Calculated properties

## Cs$_{4}$Fe$_{2}$S$_{5}$ (cesium iron sulfide) (P-1)
r²SCAN+rVV10 results
modulus of rigidity (G): 9.3 GPa
Young's modulus (Y): 24.4 GPa
ν: 0.30
density: 3.88 g/cm^3
bulk modulus B: 19.0 GPa
universal anisotropy index A^U: 2.0

## BiFeCr$_{2}$O$_{8}$ (bismuth iron chromium oxide) (C2/m)
r²SCAN+U results
B/G: 2.07
longitudinal wave speed c$_{L}$: 7.03 km s⁻¹
v$_{t}$: 3.81 km s⁻¹
average speed of sound: 4.25 km s⁻¹
Debye temperature θ$_{D}$: 571 K
κ$_{min}$: 1.7 W/(m·K)

## Rb2Sr(SeO4)2 (R-3m)
r2SCAN meta-GGA results
remark: has imaginary modes; without LO-TO splitting
highest phonon wavenumber at q = 0 (without LO–TO splitting): 905 cm-1

## intermetallic Sr$_{5}$Rh$_{2}$Zn$_{5}$ (C2/m)
r2SCAN meta-GGA results
electronic density of states at the Fermi level N(E$_{F}$): 0.51 per eV per atom

## MnFeGa2 (I4/mmm)
r2SCAN meta-GGA results
V/N: 13.4 A^3/atom

## intermetallic Mn$_{2}$CoGa (Imm2)
r2SCAN meta-GGA results
density: 7.56 g/cm^3
ΔE vs. competing phases: 40 meV/atom
cohesive energy of the solid: 3.74 eV/atom
electronic DOS g(E$_{F}$): 0.29 per eV per atom

## Cu$_{5}$Sb (copper antimonide) (Cmmm)
r2SCAN meta-GGA results
nearest-neighbour Cu–Cu distance: 2.51 Å
Cu–Sb nearest-neighbor distance: 2.68 Å

## GaHfN$_{2}$ (gallium hafnium nitride) (R-3m)
r2SCAN meta-GGA results
calculated E$_{g}$: 0.00 eV

## Cu$_{2}$HfS$_{3}$ (copper hafnium sulfide) (P2$_{1}$/m), (010) slab, 3.6 Å film
GGA-PBEsol results
valence band maximum below the vacuum level: 5.38 eV

## tetragonal MoO$_{2}$ (101) covered by cubic LaPt$_{2}$ (111)
r²SCAN+rVV10 results
ideal work of separation: 4.30 J m-2
shortest nearest-neighbour distance across the interface: 2.33 Å
Φ(film) − Φ(substrate): -1.12 eV

## Zn$_{4}$Mn$_{12}$CN$_{3}$ (P4/mmm)
r2SCAN meta-GGA results
C-site V$_{zz}$: -0.11 ×10²¹ V/m²
C quadrupolar asymmetry parameter η$_{Q}$: 0.00

## PbGa$_{2}$Br$_{8}$ (lead gallium bromide) (C2/m)
r²SCAN+rVV10 shifted to the HSE06 gap results
n(0): 1.92
optical dielectric constant: 3.68
n at 589 nm: 1.98
long-wavelength birefringence: 0.097
refractive-index anisotropy at 589 nm: 0.110
Abbe number V$_{d}$: 22

## Rb$_{2}$MnSnBr$_{6}$ (rubidium manganese tin bromide) (Fm-3m)
r²SCAN+U+rVV10 results
Rb-site V$_{zz}$: 0.00 ×10²¹ V/m²
Mn-site V$_{zz}$: 0.00 ×10²¹ V/m²
Sn-site V$_{zz}$: -0.23 ×10²¹ V/m²
Sn quadrupolar asymmetry parameter η$_{Q}$: 0.00
Br-site V$_{zz}$: 21.1 ×10²¹ V/m²
Br quadrupolar asymmetry parameter η$_{Q}$: 0.00

## AgAuTe4 (P2/c)
HSE06 + SOC results
σ/τ (undoped, best-conducting axis, 300 K): 0.60 ×10¹⁸ per Ω m s
σ/τ (undoped, best-conducting axis, 600 K): 2.7 ×10¹⁸ per Ω m s
σ/τ (undoped, best-conducting axis, 900 K): 7.0 ×10¹⁸ per Ω m s
second-largest principal value of intrinsic σ/τ at 300 K: 0.51 ×10¹⁸ per Ω m s
second-largest principal value of intrinsic σ/τ at 600 K: 2.5 ×10¹⁸ per Ω m s
second-largest principal value of intrinsic σ/τ at 900 K: 5.9 ×10¹⁸ per Ω m s

## intermetallic PdAu$_{2}$Zn$_{3}$ (P4/mmm)
r2SCAN meta-GGA results
calculated E$_{g}$: 0.00 eV

## C$_{28}$H$_{38}$Br$_{2}$Cu$_{2}$N$_{2}$P$_{2}$PtS$_{2}$ (P-1)
r²SCAN+rVV10 results
average QTAIM atomic volume of S: 26.5 Å³
average QTAIM atomic volume of Br: 36.7 Å³

## Zn3BeSe4 (R3m)
r2SCAN meta-GGA results
enthalpy of formation: -0.84 eV/atom

## intermetallic Ba$_{2}$ZnIn$_{3}$ (Cm)
r2SCAN meta-GGA results
Zn-site V$_{zz}$: 1.32 ×10²¹ V/m²
Zn quadrupolar asymmetry parameter η$_{Q}$: 0.19
magnitude of C$_{Q}$(Zn): 3.88 MHz
highest-frequency Zn NQR line: 1.16 MHz

## La$_{2}$GeSb (Cmcm)
r²SCAN+rVV10 results
elastic constant C$_{11}$: 119 GPa
elastic constant C$_{12}$: 29.1 GPa
elastic constant C$_{13}$: 61.0 GPa
elastic constant C$_{22}$: 100 GPa
elastic constant C$_{23}$: 20.3 GPa
elastic constant C$_{33}$: 99.7 GPa

## FeCeSrBaO$_{6}$ (F-43m)
TM results
V/N: 13.7 A^3/atom

## CaMgSb (calcium magnesium antimonide) (I4/mmm)
r²SCAN+rVV10 results
calculated band gap including spin-orbit coupling: 0.00 eV

## Heusler TiFe$_{2}$Si, electron transport
r²SCAN + SOC results
remark: The undoped crystal's own electrons and holes change the coefficient by 10 μV/K or more up to 10¹⁸ per cm³ at 600 K and up to 10²⁰ at 900 K, and the second set's often at heavier doping and lower temperature too. Those values, of which some even have their sign reversed, hang on the gap, and on giving electrons and holes the same relaxation time
Seebeck coefficient at 600 K and a carrier concentration of 1e+18 cm⁻³: -616 uV/K
Seebeck coefficient at 600 K and a carrier concentration of 1e+19 cm⁻³: -638 uV/K
Seebeck coefficient at 600 K and a carrier concentration of 1e+20 cm⁻³: -443 uV/K
Seebeck coefficient at 600 K and a carrier concentration of 1e+21 cm⁻³: -246 uV/K

## Pt6SiGe3 (C2/m), +1.6% uniaxial strain along [100]
vdW-DF2 results
N(E) within ~0.2 eV of E$_{F}$: 0.453 states/eV per atom
E$_{strain}$: 0.622 meV/atom
uniaxial stress (tension positive): 0.830 GPa

## EuAtBr (Pnma)
r²SCAN+rVV10 results
Br-site V$_{zz}$: 4.47 ×10²¹ V/m²
Br quadrupolar asymmetry parameter η$_{Q}$: 0.30
magnitude of C$_{Q}$(Br): 33.4 MHz
highest-frequency Br NQR line: 16.9 MHz

## Ag$_{3}$TaTe$_{4}$ (silver tantalum telluride) (P-43m)
HSE06 hybrid DFT results
calculated E$_{g}$: 1.90 eV

## SrRuO$_{3}$ (strontium ruthenium oxide) (Cm), (110) slab, outermost layer Sr, subsurface O and 2 O, from the bulk band edges
r2SCAN meta-GGA results
valence band maximum below the vacuum level: 3.75 eV

## AlPoBr (P21/c), at 300 K
r²SCAN+rVV10 results
cubic anharmonic force as a percentage of the harmonic force at classical thermal displacements: 18
Γ$_{4ph}$ as a percentage of Γ$_{total}$ for heat-carrying phonons: 16
percentage contribution of tunneling to thermal conductivity: 6

## NbAlSb (niobium aluminum antimonide) (P4/nmm)
r²SCAN+rVV10 results
density: 6.86 g/cm^3
ΔE vs. competing phases: 141 meV/atom
cohesive energy of the solid: 4.71 eV/atom
electronic DOS g(E$_{F}$): 0.49 per eV per atom

## SrLa$_{2}$Ta$_{2}$N$_{6}$ (strontium lanthanum tantalum nitride) (I4/mmm), (001) slab, outermost layer half a plane of Sr, subsurface 2 N
r2SCAN meta-GGA results
remark: The ionisation energy lies outside the usual range, so it may be wrong
outward relaxation of surface Sr atoms relative to the slab center: -0.30 Å

## MnMoSe4 (P-6m2), at 300 K
r²SCAN+rVV10 results
median heat-carrier speed in the most thermally conductive direction: 2.3 km s⁻¹
median relaxation time of heat-carrying phonons along the highest-κ direction: 34 ps

## intermetallic HfZrTiIn (P4/nmm)
r2SCAN meta-GGA results
modulus of rigidity (G): 55.1 GPa
Young's modulus (Y): 139 GPa
ν: 0.26
density: 8.58 g/cm^3
bulk modulus B: 95.6 GPa
universal anisotropy index A^U: 1.0

## RbTlMnBr$_{6}$ (rubidium thallium manganese bromide) (P-31c)
r²SCAN+U+rVV10 results
magnetic moment at the Mn site: 3.58 Bohr magnetons
magnetic moment at the Br site: -0.10 Bohr magnetons